Calculated properties

| Compound | Space group | Method | Result |
|---|---|---|---|
| Pd5PbSi | P4/mmm | r²SCAN | closest Pd–Si contact distance 2.44 Å; closest Pd–Pb contact distance 2.83 Å |
| monoclinic Ta2CrSeS5 | Cm, #8 | r2SCAN+rVV10 | closest Cr–S contact distance 2.40 Å; closest Ta–S contact distance 2.45 Å; closest Cr–Se contact distance 2.53 Å |
| orthorhombic MoZrSi | Pnma, #62 | r²SCAN | closest Mo–Si contact distance 2.52 Å; closest Zr–Si contact distance 2.75 Å |
| tetragonal NbHf2Si2 | P4/mbm, #127 | r²SCAN | minimum Si–Si interatomic distance 2.41 Å; closest Hf–Si contact distance 2.67 Å; closest Nb–Si contact distance 2.70 Å |